HfZrTaWSi2 (space group Pmn21) | TM | DOS within ~0.4 eV of EF: 0.284 states/eV per atom
Mo2As2P (space group Imm2), Imm2 site ordering, fraction of unlike pairs = 10% | DFT-LDA | DOS within ~0.4 eV of EF: 0.280 states/eV per atom
Sc2Ti2SiGe (space group Imma) | vdW-DF3-opt2 | DOS within ~0.4 eV of EF: 0.903 states/eV per atom | formation energy referenced to the P4/nmm phases of ScTiSi and ScTiGe: 0.276 meV/atom
Be4CdSnS6 (space group P2/m) | r²SCAN | DOS within ~0.4 eV of EF: 0.031 states/eV per atom